Computed values

formula & space group & measured & method & phonon entropy Sph(50 K) [J/(mol K)] & phonon entropy Sph(100 K) [J/(mol K)] & phonon entropy Sph(200 K) [J/(mol K)] & phonon entropy Sph(298 K) [J/(mol K)] & phonon entropy Sph(600 K) [J/(mol K)] & phonon entropy Sph(1000 K) [J/(mol K)] \\
\hline
Rb₃W₂Cl₉ & P6₃/mmc & - & r2SCAN+U+rVV10 & 105 & 242 & 437 & 566 & 804 & 980 \\
Ti₂O(PO₄)₂ & C2/m & - & r²SCAN & 8 & 38 & 116 & 190 & 363 & 514 \\
EuZn₂As₂ & P-3m1 & - & r²SCAN & 25.0 & 74.0 & 147.0 & 194.0 & 279.5 & 342.5 \\
strontium hexafluorogermanate (SrGeF₆) & R-3 & - & r²SCAN & 36.8 & 80.0 & 156.0 & 216.0 & 340.8 & 439.2 \\
Ca3Ge(SO4)2(OH)6·3H2O & P63/mmc & - & r²SCAN & 32 & 122 & 318 & 494 & 896 & 1253 \\
Ba₂AuTe₂F₂ & P-4m2 & - & r2SCAN+rVV10 & 54.6 & 128.1 & 231.0 & 297.5 & 417.2 & 505.4 \\
FeCoP & Pnma & - & r²SCAN & 2.1 & 13.5 & 42.3 & 66.0 & 114.0 & 151.2 \\
barium diazide (Ba(N₃)₂) & P2₁/m & - & r²SCAN & 18.9 & 58.8 & 122.5 & 167.3 & 259.7 & 336.7 \\
UH₄C₈O₆ & P-1 & - & r2SCAN+rVV10 & 32 & 84 & 177 & 253 & 448 & 636 \\
zircon-type thulium(III) phosphate (TmPO4) & - & - & r²SCAN & 4.8 & 22.2 & 62.4 & 97.2 & 178.2 & 247.8 \\
BaRhIn2 & Cmcm & - & r²SCAN & 32.0 & 80.8 & 143.2 & 182.0 & 250.8 & 301.6 \\
TlAlS₂ & C2/c & - & r2SCAN+rVV10 & 32.4 & 64.4 & 111.6 & 145.2 & 210.4 & 260.4 \\
MnSb₂F₁₂ & P-1 & - & r2SCAN+U+rVV10 & 44 & 120 & 264 & 375 & 608 & 790 \\
Ba₂Sr₂Bi₂O & I4/mmm & - & r2SCAN+rVV10 & 62.3 & 144.9 & 250.6 & 317.1 & 437.5 & 525.7 \\
Ba₂MnO₃F & P4/nmm & - & r2SCAN+U & 16.1 & 56.7 & 133.7 & 192.5 & 306.6 & 394.1 \\
half-Heusler ZrNiBi & - & - & r²SCAN & 15.6 & 45.9 & 90.0 & 118.2 & 169.5 & 207.6 \\
Na₃DyCl₆ & P2₁/c & - & r2SCAN+rVV10 & 58 & 152 & 293 & 385 & 555 & 682 \\
ScAs3O9 & Cc & - & r²SCAN & 22 & 70 & 170 & 254 & 438 & 593 \\
AgIrCl₆ & C2 & - & r2SCAN+rVV10 & 45.6 & 108.0 & 210.4 & 281.6 & 415.2 & 516.0 \\
Sr2CoReO6 & R-3 & - & r2SCAN+U & 22 & 72 & 169 & 245 & 401 & 524 \\
YbClF & P4/nmm & - & r²SCAN & 11.1 & 33.9 & 72.0 & 98.7 & 149.1 & 186.9 \\
MgHf₂O₅ & Cmcm & - & r²SCAN & 9.6 & 36.8 & 99.2 & 154.4 & 273.6 & 370.4 \\
NbO2 & P21/c & NbO2 (I41/a): standard entropy = 54.5 J/(mol K) (298 K) & r²SCAN & 1.5 & 9.0 & 30.0 & 50.1 & 94.8 & 131.1 \\
Ba₆PtRu₂O₁₂Cl₂ & P-3m1 & - & r²SCAN & 85 & 235 & 476 & 656 & 1019 & 1302 \\
CsYSe₄ & P4/nbm & - & r2SCAN+rVV10 & 40.8 & 104.4 & 192.6 & 249.0 & 351.6 & 427.8 \\
LaCuSe2 & P21/c & - & r²SCAN & 22.4 & 64.4 & 124.4 & 162.4 & 230.8 & 281.6 \\
NaBC4O8 & Cmcm & - & r²SCAN & 22 & 67 & 147 & 214 & 377 & 526 \\
RbAuO₂ & Cmcm & - & r²SCAN & 21.6 & 50.4 & 92.4 & 123.2 & 185.6 & 234.8 \\
Sc₂Ti₄O₉ & Cc & - & r2SCAN+U & 6 & 39 & 146 & 246 & 471 & 654 \\
BaCaS₂ & R-3m & - & r2SCAN+rVV10 & 12.8 & 44.4 & 97.6 & 134.4 & 202.0 & 252.4 \\
Zn₃CoFe₈O₁₆ & P-4m2 & - & r2SCAN+U & 20 & 101 & 314 & 507 & 930 & 1271 \\
BaLaAgS₃ & Pnma & - & r2SCAN+rVV10 & 31.2 & 84.0 & 166.2 & 220.8 & 322.8 & 398.4 \\